Simulation summary

PET-OMat-S (machine-learned potential) run on BiSn5Mg6 (001) (Immm, orthorhombic), d_slab = 7.2 Å finished: surface energy = 0.44 J/m^2
r2SCAN meta-GGA run on IrCo3 (Pmmm, orthorhombic) finished: free-carrier plasma frequency = 6.29 eV, RMS Fermi velocity = 5.01 ×10⁵ m/s, ρ0λ product = 7.19 ×10⁻¹⁶ Ω m², ωp,min = 5.83 eV, ωp,max = 6.69 eV, product of resistivity and electron mean free path along the most favourable axis = 6.23 ×10⁻¹⁶ Ω m²
r²SCAN+rVV10 run on Ba2BiSb2 (Immm) finished: C11 = 60.0 GPa, C12 = 36.4 GPa, C13 = 26.3 GPa, C22 = 66.3 GPa, C23 = 14.1 GPa, C33 = 78.5 GPa
vdW-DF run on PtSnHfSe3S3 (P1, triclinic) finished: electron band mass = 0.69 m0
r2SCAN meta-GGA run on Fe5WSc2B2 (P4/mbm, tetragonal) finished: ρ_calc = 7.80 g/cm³
r2SCAN meta-GGA run on Lu2GeO5 (C2/c, monoclinic) finished: elastic shear modulus = 54.8 GPa, elastic modulus (E) = 136 GPa, Poisson coefficient = 0.24, ρ_calc = 7.73 g/cm³, bulk modulus = 77.5 GPa, elastic anisotropy (universal index) = 1.3
TASK run on HgCu2SiSeS3 (Cm, monoclinic) finished: theoretical Eg,dir^TASK − Eg,fund^TASK = 0.00 eV
r2SCAN meta-GGA run on Ag5Ba (P6/mmm, hexagonal) finished: phonon free energy at 50 K = 15 meV/atom, phonon free energy at 100 K = 7 meV/atom, phonon free energy at 200 K = -25 meV/atom, phonon free energy at 298 K = -69 meV/atom, phonon free energy at 600 K = -249 meV/atom, phonon free energy at 1000 K = -547 meV/atom
PBE0 run on ordered Hf0.5Zr0.5O2 (Pc, monoclinic), Sr(Hf)–Mg(Hf) complex, ordered alloy phase (remark: the host may rearrange around Mg_Hf–Sr_Hf(-2)) finished: (0/2−) CTL above the VBM = 1.51 eV, (2−/4−) CTL above the VBM = 2.39 eV
r2SCAN meta-GGA run on Mo4Ga20Te (I4/m) finished: E_form = -0.15 eV/atom
r²SCAN+U run on PuNaCl5 (C2/c, monoclinic) finished: m(Pu) = 3.89 μB
r2SCAN meta-GGA run on ZrPa2Sr3N6 (C2/m, monoclinic) finished: CIELAB lightness = 51, CIELAB a* = -3, CIELAB b* = -5, C* = 6
r2SCAN meta-GGA run on MnMg8 (I4/mmm, tetragonal) finished: interband ε2 at 0.5 eV = 118, interband ε2 at 0.75 eV = 86, interband ε2 at 1 eV = 53, interband ε2 at 1.25 eV = 32, interband ε2 at 1.5 eV = 27, interband ε2 at 2 eV = 13
r2SCAN meta-GGA run on Sn2AlLa2 (Immm, orthorhombic) finished: unscreened Drude ħω_p = 3.32 eV, unscreened plasma energy (minimum over polarisation directions) = 2.28 eV, lowest bulk plasmon energy = 12.56 eV, fraction of incident sunlight absorbed by an opaque specimen = 46 %, daylight transmittance of a 10 nm film = 23 %, width of the hyperbolic region = 0.00 eV
r²SCAN with HSE06 band edges run on Tb3WO9B (P63, hexagonal), V(B) center (remark: further charges may be stable) finished: number of singly occupied orbitals in the +3 charge state = 2, number of singly occupied orbitals in the +2 charge state = 1, number of singly occupied orbitals in the +1 charge state = 0.00, number of singly occupied orbitals in the -1 charge state = 0.00, number of singly occupied orbitals in the -3 charge state = 0.00
r2SCAN meta-GGA run on Au6YSi2 (P4/mmm, tetragonal) finished: ρλ figure of merit along the worst transport axis = 15.1 ×10⁻¹⁶ Ω m²
HSE06 hybrid DFT run on GdTlFr2F6 (Fm-3m, cubic) finished: theoretical lowest direct bandgap = 6.11 eV, theoretical fundamental gap including spin–orbit effects = 5.61 eV
HSE06 hybrid DFT run on U2SbN2 (P-3m1, trigonal) finished: DOS near EF (about ±0.2 eV) = 0.445 states/eV per atom, spin polarisation of the electronic states near the Fermi level = 70.84 %, maximum site-projected spin moment = 1.409 μB
r2SCAN meta-GGA run on CaCs2H4 (I4/mmm, tetragonal) finished: u_rms of Cs along c at 298 K = 0.155 Å, rms displacement of Cs perpendicular to c at 298 K = 0.157 Å, u_rms of Ca along c at 298 K = 0.132 Å, rms displacement of Ca perpendicular to c at 298 K = 0.117 Å, u_rms of H along c at 298 K = 0.202 Å, rms displacement of H perpendicular to c at 298 K = 0.204 Å
r²SCAN+U run on UMnPb2O6 (C2/m, monoclinic) finished: magnitude of the Mn spin magnetic moment with spin-orbit coupling = 4.22 μB, magnitude of the U spin magnetic moment with spin-orbit coupling = 0.15 μB, total spin mag. moment incl. SO coupling = 4.98 μB per formula unit
r2SCAN meta-GGA run on ZnAgF6 (P-31c, trigonal) finished: conduction-band effective mass parallel to the ab plane = 6.7 m0, effective electron mass in the c direction = 2.9 m0
r²SCAN+D3(BJ)-ATM run on thortveitite-type indium disilicate, Y(In) center, 1/8 substitution finished: theoretical maximum gap around the Fermi energy = 3.807 eV, theoretical electronic gap between occupied and empty levels = 3.807 eV
DFT (PBEsol) run on Au3FrS2 (P-3m1, trigonal) finished: V/N = 29.2 Å^3/atom
r2SCAN meta-GGA run on CuBS2 (I-42d), at 300 K finished: median phonon MFP for thermal transport = 220 nm, median velocity of the phonons responsible for heat conduction = 3.8 km/s, median lifetime of heat-carrying phonons = 47 ps
r²SCAN shifted to the HSE06 gap run on Pd2BiF11 (I4/mcm, tetragonal) finished: direct absorption edge (α = 1 μm⁻¹) = 3.08 eV, theoretical onset energy in excess of the band gap Eg = 0.30 eV, direct absorption edge (α = 10 μm⁻¹) = 3.48 eV, linear absorption coefficient (direct transitions, 589 nm) = 0.00 per μm, ideal PCE at 0.5 μm absorber thickness (direct transitions only) = 3.4 %
r2SCAN meta-GGA run on ferroelectric orthorhombic hafnium dioxide, Zr(Hf)–Si(Hf) complex finished: (+/0) CTL above the VBM = 0.29 eV, (0/−) CTL above the VBM = 4.10 eV, (−/2−) CTL above the VBM = 4.35 eV
r2SCAN meta-GGA run on Pt3AgO (Pmmm) finished: total magnetic moment per atom = 0.00 μB/atom
r²SCAN+U run on KMn(PO4)2 (P-1) finished: avg. spin mag. moment per Mn (own + induced) = 2 μB
r²SCAN+rVV10 run on cubic lanthanum monosulfide (100) on cubic titanium nitride (100), lattice match 2 finished: work of separation W_sep = 1.02 J/m^2, smallest cross-interface atomic separation = 2.52 Å, ΔΦ (LaS relative to TiN) = -0.848 eV
r²SCAN+U run on MnSr4F10 (I4/m, tetragonal) (remark: without LO-TO splitting) finished: top zone-centre optical mode = 359 cm-1
HSE06+BSE run on Mg2K3F7 (I4/mmm, tetragonal), (001) biaxial strain, ε∥ = -3%, ε⊥ = 0 finished: binding energy of the lowest zero-momentum exciton = 1.990 eV, lowest dipole-allowed exciton energy = 7.680 eV, n_BSE(589 nm) = 1.477
MACE-MPA-0 (machine-learned potential) run on Sn4S5 (I4/m) finished: V/N = 24.8 Å^3/atom